Calculated properties

When Mg2HgS3 [#43] is calculated with r2SCAN, the electron Fröhlich coupling constant is 1.12, the conduction-band polaron binding energy is 36 meV, the e⁻ polaron eff. mass is 0.32 mₑ, the hole Fröhlich coupling constant is 2.52 and the hole polaron binding energy is 83 meV.
When Y6MgSi2S14 [#143] is calculated with r2SCAN, the electron Fröhlich coupling constant is 1.64, the conduction-band polaron binding energy is 61 meV, the e⁻ polaron eff. mass is 1.1 mₑ, the hole Fröhlich coupling constant is 2.29, the hole polaron binding energy is 86 meV and the hole polaron effective mass is 3.1 mₑ.
When rock-salt AgCl [Fm-3m] is calculated with r2SCAN, the electron Fröhlich coupling constant is 1.72, the conduction-band polaron binding energy is 39 meV, the e⁻ polaron eff. mass is 0.39 mₑ, the hole Fröhlich coupling constant is 3.21, the hole polaron binding energy is 75 meV and the hole polaron effective mass is 1.8 mₑ.
When boron subphosphide [#166] is calculated with r2SCAN, the electron Fröhlich coupling constant is 0.046, the conduction-band polaron binding energy is 2.9 meV, the e⁻ polaron eff. mass is 0.37 mₑ and the averaged LO-phonon energy E_LO is 62 meV.
When BiAl(BO3)2 [#5] is calculated with r2SCAN, the electron Fröhlich coupling constant is 2.78, the conduction-band polaron binding energy is 176 meV, the e⁻ polaron eff. mass is 1.5 mₑ, the hole Fröhlich coupling constant is 4.87, the hole polaron binding energy is 318 meV and the averaged LO-phonon energy E_LO is 61 meV.
We ran r2SCAN on LiAlSi2O6·H2O [#1] and found that its electron Fröhlich coupling constant is 2.25, its conduction-band polaron binding energy is 187 meV, its e⁻ polaron eff. mass is 0.81 mₑ, its hole Fröhlich coupling constant is 6.66 and its averaged LO-phonon energy E_LO is 81 meV.
We ran r2SCAN+rVV10 and r2SCAN on BaZnCl4 [#60] and found that its electron Fröhlich coupling constant is 4.09, its conduction-band polaron binding energy is 86 meV, its e⁻ polaron eff. mass is 1.3 mₑ, its hole Fröhlich coupling constant is 8.14 and its averaged LO-phonon energy E_LO is 20 meV.
We ran r2SCAN+rVV10 and r2SCAN on CdGaSbSe [#160] and found that its electron Fröhlich coupling constant is 0.117, its conduction-band polaron binding energy is 3.0 meV, its e⁻ polaron eff. mass is 0.060 mₑ, its hole Fröhlich coupling constant is 0.279, its hole polaron binding energy is 7.1 meV and its hole polaron effective mass is 0.36 mₑ.
We ran r2SCAN on calcium gallium sulfide [#66] and found that its electron Fröhlich coupling constant is 1.43, its conduction-band polaron binding energy is 51 meV, its e⁻ polaron eff. mass is 0.64 mₑ and its averaged LO-phonon energy E_LO is 35 meV.
When SrGa2As2O7 [#155] is calculated with r2SCAN, the electron Fröhlich coupling constant is 6.18 and the averaged LO-phonon energy E_LO is 41 meV.
When BiAuO3 [#57] is calculated with r2SCAN, the electron Fröhlich coupling constant is 2.25, the conduction-band polaron binding energy is 79 meV, the e⁻ polaron eff. mass is 1.4 mₑ, the hole Fröhlich coupling constant is 2.31, the hole polaron binding energy is 81 meV and the hole polaron effective mass is 1.5 mₑ.
We ran r2SCAN on Mg3Ta2O8 [#64] and found that its electron Fröhlich coupling constant is 1.67, its conduction-band polaron binding energy is 135 meV, its e⁻ polaron eff. mass is 0.69 mₑ and its averaged LO-phonon energy E_LO is 79 meV.
We ran r2SCAN on KLaPdO3 [#12] and found that its electron Fröhlich coupling constant is 2.25, its conduction-band polaron binding energy is 106 meV, its e⁻ polaron eff. mass is 1.2 mₑ, its hole Fröhlich coupling constant is 4.91, its hole polaron binding energy is 252 meV and its averaged LO-phonon energy E_LO is 46 meV.
When Cs2Te5 [#63] is calculated with r2SCAN+rVV10 and r2SCAN, the electron Fröhlich coupling constant is 1.29, the conduction-band polaron binding energy is 18 meV, the hole Fröhlich coupling constant is 1.02, the hole polaron binding energy is 13 meV, the hole polaron effective mass is 0.59 mₑ and the averaged LO-phonon energy E_LO is 13 meV.
When YAg3Se3 [R-3] is calculated with r2SCAN, the electron Fröhlich coupling constant is 0.646, the conduction-band polaron binding energy is 14 meV, the e⁻ polaron eff. mass is 0.18 mₑ and the averaged LO-phonon energy E_LO is 22 meV.
When AgZrO(PO4) [#15] is calculated with r2SCAN, the electron Fröhlich coupling constant is 2.84, the conduction-band polaron binding energy is 166 meV, the e⁻ polaron eff. mass is 1.0 mₑ and the averaged LO-phonon energy E_LO is 56 meV.
When divanadium pentoxide [#55] is calculated with r2SCAN, the electron Fröhlich coupling constant is 2.89, the conduction-band polaron binding energy is 191 meV, the e⁻ polaron eff. mass is 2.2 mₑ and the averaged LO-phonon energy E_LO is 66 meV.
We ran r2SCAN on Mg2Si2AsP3 [C2] and found that its electron Fröhlich coupling constant is 0.274, its conduction-band polaron binding energy is 14 meV, its e⁻ polaron eff. mass is 0.37 mₑ, its hole Fröhlich coupling constant is 0.301, its hole polaron binding energy is 16 meV and its hole polaron effective mass is 0.42 mₑ.
When iodine oxytrifluoride [#19] is calculated with r2SCAN+rVV10 and r2SCAN, the electron Fröhlich coupling constant is 3.73, the conduction-band polaron binding energy is 185 meV, the e⁻ polaron eff. mass is 2.3 mₑ, the hole Fröhlich coupling constant is 5.18, the hole polaron binding energy is 263 meV and the averaged LO-phonon energy E_LO is 47 meV.
When C2H9N4NaO3S [#2] is calculated with r2SCAN+rVV10 and r2SCAN, the electron Fröhlich coupling constant is 8.95 and the averaged LO-phonon energy E_LO is 41 meV.
We ran r2SCAN+rVV10 and r2SCAN on Rb2P2S6 [#71] and found that its electron Fröhlich coupling constant is 2.33, its conduction-band polaron binding energy is 52 meV, its e⁻ polaron eff. mass is 1.3 mₑ, its hole Fröhlich coupling constant is 2.95, its hole polaron binding energy is 65 meV and its hole polaron effective mass is 2.5 mₑ.
We ran r2SCAN on lithium dihydrogen arsenate [#33] and found that its electron Fröhlich coupling constant is 2.41, its conduction-band polaron binding energy is 200 meV, its e⁻ polaron eff. mass is 0.95 mₑ and its averaged LO-phonon energy E_LO is 80 meV.
We ran r2SCAN+rVV10 and r2SCAN on WMoSe4 [P-3m1] and found that its electron Fröhlich coupling constant is 0.022, its conduction-band polaron binding energy is 0.76 meV, its e⁻ polaron eff. mass is 0.64 mₑ and its averaged LO-phonon energy E_LO is 35 meV.
We ran r2SCAN+rVV10 and r2SCAN on barium disulfide [#71] and found that its electron Fröhlich coupling constant is 2.23, its conduction-band polaron binding energy is 58 meV, its e⁻ polaron eff. mass is 0.77 mₑ, its hole Fröhlich coupling constant is 2.49, its hole polaron binding energy is 63 meV and its hole polaron effective mass is 1.2 mₑ.